We ran DFT (LDA) on monoclinic Ti6C3S2 (space group C2/m, monoclinic) and found that its DOS near EF (about ±0.4 eV) is 0.531 states/eV per atom. We ran PET-OMat-S (machine-learned potential) on hexagonal GdCuGe (space group P6_3/mmc, hexagonal) and found that its lowest zone-center optical phonon frequency (negative if imaginary) is -42.05 cm^-1. When the AlAsSb (Sb content 50%)/AlAsSb (Sb content 68.75%) heterojunction, strained to InP (110) is calculated with HSE06+SOC, the conduction-band edge of AlAs0.3125Sb0.6875 above that of AlAs0.5Sb0.5 is -0.084 eV, the valence-band edge of AlAs0.5Sb0.5 above that of AlAs0.3125Sb0.6875 is -0.256 eV, the theoretical bandgap of AlAs0.5Sb0.5 is 1.520 eV and the theoretical bandgap of AlAs0.3125Sb0.6875 is 1.180 eV. We ran DFT (r2SCAN) on tetragonal Zn9Ga2Al (space group P4/mmm, tetragonal) and found that its reflectance at 450 nm is 83 %, its reflectance at 550 nm is 77 %, its reflectance at 633 nm is 88 % and its reflectance at 650 nm is 90 %. When orthorhombic Ba2InAsS5 (space group Cmc2_1, orthorhombic) is calculated with r2SCAN+SOC, the intrinsic Saa(900 K) is -381 μV/K, the Seebeck tensor component Sbb at 900 K without doping is -725 μV/K and the Seebeck coefficient Sc of the undoped material at 900 K is 814 μV/K. When triclinic K2NaH2IO6·4H2O (space group P-1, triclinic) is calculated with r2SCAN+rVV10, the energy separation between the two highest valence bands is 0.00 eV. We ran r2SCAN+rVV10 on the Al(111)/ML ZrS2 contact and found that its energy per unit area to separate the interface into unrelaxed slabs is 0.705 J/m^2, its interfacial separation d_int is 2.612 Å, its contact work function is 4.048 eV and its vacuum level shift on adding the 2D layer is 1.197 eV. When La2ScMg6 (space group P6/mmm) is calculated with DFT (r2SCAN), the plasma frequency is 3.28 eV, the Fermi-surface rms average of vF is 3.46 ×10⁵ m/s, the interconnect figure of merit ρλ is 17.2 ×10⁻¹⁶ Ω m², the smallest intraband plasma frequency is 2.67 eV, the maximum plasma frequency is 4.25 eV and the electrical resistivity times electron mean free path (ρ·λ) for transport along the best axis is 10.7 ×10⁻¹⁶ Ω m². When orthorhombic bismuth fluoride (300 K) is calculated with DFT (r2SCAN), the median free path of the heat carriers is 5.4 nm, the thermal-conductivity-weighted median phonon group velocity is 2.0 km s⁻¹ and the median phonon scattering time for heat-carrying modes is 2.5 ps. We ran DFT (r2SCAN) on monoclinic BaMg2Al2N4 (space group Cm, monoclinic) and found that its maximum longitudinal piezoelectric stress coefficient is 0.25 C/m2, its maximum longitudinal piezoelectric strain constant is 1.1 pC/N, its largest shear piezoelectric modulus d is 2.0 pC/N, its absolute value of the hydrostatic piezoelectric modulus dh is 0.8 pC/N, its max. longitudinal piezo voltage constant g is 8.4 mV m/N and its largest squared electromechanical coupling coefficient for thickness vibration is 0.2 %. We ran DFT (r2SCAN) on hexagonal Ca3La3(BO3)5 (space group P6_3mc, hexagonal) and found that its E_hull is 0.0 meV atom⁻¹, its atomization energy per atom is 6.79 eV per atom and its ρ is 4.50 g/cm3. We ran SCAN+rVV10 on tetragonal SiPd2 (space group I4/mmm, tetragonal) (strained +2.25% in shear between [100] and [001]) and found that its DOS near EF (about ±0.2 eV) is 0.326 states/eV per atom, its elastic strain energy is 1.651 meV atom⁻¹ and its shear component of the stress tensor is 1.667 GPa.